Computed values

Within PBEsol+U+V, Ba$_3$CdCo$_2$O$_6$ [C2] (element: Co) is found to have an average U value from linear response theory of 7.66 eV, a mean linear-response V (metal–ligand) of 1.39 eV and a d-orbital contribution to the valence band maximum from PBEsol+U+V of 18 %.